Computed values

formula; space group; case; functional; remark; result
Tl2Mn(SO4)2·6H2O; P21/c; -; r2SCAN+U+rVV10; -; heat of formation -1.32 eV atom⁻¹
CsRbGeCl4; I4mm; -; r2SCAN+rVV10; -; "average QTAIM atomic volume of Cs 38.4 Å3; average QTAIM atomic volume of Rb 29.3 Å3; average QTAIM atomic volume of Ge 15.5 Å3; average QTAIM atomic volume of Cl 33.4 Å3"
Ce-Pt-Ga compound CePtGa; Pnma; -; DFT (r2SCAN); -; "average QTAIM atomic volume of Ce 20.1 Å3; average QTAIM atomic volume of Pt 25.9 Å3; average QTAIM atomic volume of Ga 16.3 Å3"
scandium tin sulfide (Sc4SnS2); Cmcm; (023) face; DFT (r2SCAN); -; surface energy per unit area 1.07 J/m2
C9H13NO3; P-1; -; hybrid DFT (HSE06); -; calculated band gap 5.97 eV
titanium aluminum boride (TiAlB4); P6/mmm; +3% biaxial strain in the (11-20) plane; DFT (r2SCAN); -; strain perpendicular to the (11-20) plane -0.487 %
BiRuF6; R-3; -; DFT (r2SCAN); -; magnetization M 0.00 μB per atom
Bi2CoO3(SO4); Pbcm; -; r2SCAN+U+rVV10; -; "m_e* along c 0.42 m0; effective mass of electrons along the crystallographic b axis 0.87 m0; a-axis electron effective mass 9.2 m0"
ordered W0.25Mo0.75; R-3m; -; DFT (r2SCAN); -; "reflectivity (450 nm) 60 %; reflectivity (550 nm) 59 %; reflectivity (633 nm) 59 %; reflectivity (650 nm) 58 %"
Hf-Nb-Bi compound Hf2NbBi; P4/mmm; -; DFT (r2SCAN); -; "Nb NQCC (absolute value) 109 MHz; highest-frequency Nb NQR line 18.2 MHz; principal EFG component V_zz at the Bi site 15.9 ×10²¹ V/m²; asymmetry parameter of the electric field gradient at Bi 0.00; Bi NQCC (absolute value) 163 MHz; highest-frequency Bi NQR line 27.1 MHz"
ZnTe (001) covered by Nb; -; -; r2SCAN with HSE06 band edges; "this method failed a lab check: a barrier's change between two contacts on one III–V crystal; this method failed a lab check: a barrier's change between two nitrides or other such compounds on Si or Ge"; "Schottky barrier Φ_n 1.25 eV; Schottky barrier Φ_p 0.71 eV"
Mn-Co-Al compound MnCo2Al; Pm-3m; -; PET-OMat-S (machine-learned potential); -; incompressibility 186 GPa
lanthanum copper tin sulfide (LaCuSnS3); P21/m; -; DFT (r2SCAN); -; electron effective mass 0.93 m0
interface of InAlAs (In content 25%) with GaAs on a (001) GaAs substrate; -; -; HSE06 + SOC; -; "CBO (GaAs − In0.25Al0.75As) -0.175 eV; VBO (In0.25Al0.75As − GaAs) -0.312 eV; calculated band gap of In0.25Al0.75As 1.791 eV; calculated band gap of GaAs 1.304 eV"
LiHo3Ge2O8F2; C2/c; Cl dopant on an O site (Cl_O), site 8f at 0.16 0.43 0.37, in the growth that favours it most; r2SCAN with HSE06 band edges; -; "formation energy at the VBM for charge state +1 -1.39 eV; formation energy at the VBM for charge state 0 2.93 eV; formation energy at the VBM for charge state -1 6.80 eV"
Ta2V3Sn; P63/mmc; -; DFT (r2SCAN); -; "principal EFG component V_zz at the Ta site -9.44 ×10²¹ V/m²; asymmetry parameter of the electric field gradient at Ta 0.00; Ta NQCC (absolute value) 723 MHz; highest-frequency Ta NQR line 155 MHz; principal EFG component V_zz at the V site 2.12 ×10²¹ V/m²; asymmetry parameter of the electric field gradient at V 0.90"
tetragonal Gd2BiO2 (101)/orthorhombic BaSi2O5 (100); -; -; r2SCAN+rVV10; this method failed a lab check: work of separation; work of separation 0.755 J/m2
ordered Hg0.5Cd0.25Zn0.25S; I-42m; conduction-band electrons; r2SCAN + SOC; The undoped crystal's own electrons and holes change the coefficient by 10 μV/K or more up to 10¹⁸ per cm³ at 900 K, and the second set's often at heavier doping and lower temperature too. Those values hang on the gap, and on giving electrons and holes the same relaxation time. r2SCAN usually makes a gap too narrow. HSE06 gives these bands a gap of 1.38 eV; "peak τ-scaled power factor σS²/τ at 300 K 1.2 ×10¹⁰ W/(m K² s); peak τ-scaled power factor σS²/τ at 600 K 3.3 ×10¹⁰ W/(m K² s); peak τ-scaled power factor σS²/τ at 900 K 6.1 ×10¹⁰ W/(m K² s)"
KHC4O4F2; Pbcm; -; r2SCAN+rVV10; has imaginary modes; "minimum phonon frequency (negative if imaginary) -200 cm^-1; max. phonon frequency 1758 cm^-1"
zirconium oxide (ZrO2); Pbca; -; HSE06 with spin-orbit coupling; -; "difference between the direct and fundamental band gaps (HSE06+SOC) 0.00 eV; HSE06 energy gap without minus with spin-orbit interaction 0.00 eV"
Cs4MnAs2S8; P-1; -; r2SCAN+rVV10; -; "elastic stiffness C44 7.8 GPa; elastic stiffness C55 11.8 GPa; elastic stiffness C66 7.8 GPa; elastic stiffness C14 -1.8 GPa; elastic stiffness C15 3.6 GPa; elastic stiffness C16 -1.5 GPa"
Y6Sb3TeSe2; C2/m; -; r2SCAN+rVV10; -; "mean Bader charge on yttrium atoms 1.71 e; mean Bader charge on antimony atoms -1.85 e; mean Bader charge on tellurium atoms -1.50 e; mean Bader charge on selenium atoms -1.61 e"
platinum indium phosphide (Pt5InP); P4/mmm; -; r2SCAN + SOC; The undoped crystal's own electrons and holes change the coefficient by 10 μV/K or more up to 10²⁰ per cm³ at 300 K, up to 10²¹ at 600 K and up to 10²¹ at 900 K, and the second set's often at heavier doping and lower temperature too. Those values, of which some even have their sign reversed, hang on the overlap, and on giving electrons and holes the same relaxation time. r2SCAN can close a real gap. HSE06 gives these bands no gap; "undoped a-axis Seebeck coefficient at 300 K 4 μV/K; undoped a-axis Seebeck coefficient at 600 K 5 μV/K; undoped a-axis Seebeck coefficient at 900 K 3 μV/K; S_c (undoped, 300 K) -7 μV/K; S_c (undoped, 600 K) -14 μV/K; S_c (undoped, 900 K) -21 μV/K"
Ca-La-Ni-Al compound CaLa2Ni4Al2; C2/m; -; DFT (r2SCAN); -; "principal EFG component V_zz at the Ca site -3.77 ×10²¹ V/m²; asymmetry parameter of the electric field gradient at Ca 0.17; Ca NQCC (absolute value) 3.72 MHz; highest-frequency Ca NQR line 0.796 MHz; principal EFG component V_zz at the La site 6.69 ×10²¹ V/m²; asymmetry parameter of the electric field gradient at La 0.18"